Q: What does derived from HSE06, and from the study of doping limits (r2SCAN, against HSE06's band edges) give for AgAuTeS3 in P2_1/m?
A: The width of the Fermi-level window between the doping limits is 1.35 eV.